{"formula": "CdInAgSiSe4", "sg": "No. 82", "xc": "PET-OMat-S (machine-learned potential)", "volume [Å³/atom]": 29.6}
{"formula": "AuMg4Sc5", "sg": "No. 123", "xc": "DFT-r2SCAN", "resistivity times mean free path along worst axis [×10⁻¹⁶ Ω m²]": 19.9, "spin polarisation of current [%]": -5}
{"formula": "Ni3Pt", "sg": "Cmmm", "xc": "DFT-r2SCAN", "electrons per atom (filled shells, Ni 3d)": 8.8, "band centre from the Fermi level (filled shells, Ni 3d) [eV]": -2.24, "electrons per atom (filled shells, Pt 5d)": 9.0, "band centre from the Fermi level (filled shells, Pt 5d) [eV]": -3.97}
{"formula": "Cu3Ag6In2", "sg": "C2/m", "xc": "AM05", "remark": "doubtful: it includes the strain energy of another functional's geometry", "formation energy [eV/atom]": 0.05}
{"formula": "YBa", "sg": "No. 187", "xc": "DFT-r2SCAN", "volume [Å³/atom]": 42.8}
{"formula": "Ba3CaZn2", "sg": "P4mm", "xc": "DFT-r2SCAN", "electrons per atom (filled shells, Ba 5p)": 6.0, "band centre from the Fermi level (filled shells, Ba 5p) [eV]": -14.36, "electrons per atom (filled shells, Zn 3d)": 10, "band centre from the Fermi level (filled shells, Zn 3d) [eV]": -7.13}
{"formula": "ZrCo2Ge2", "sg": "No. 139", "xc": "r²SCAN-L", "remark": "doubtful: it includes the strain energy of another functional's geometry", "formation energy [eV/atom]": -0.42}
{"formula": "Ni15FeV4", "sg": "No. 123", "xc": "DFT-r2SCAN", "magnetisation [T]": 0.45, "spin polarisation at Fermi level [%]": 76}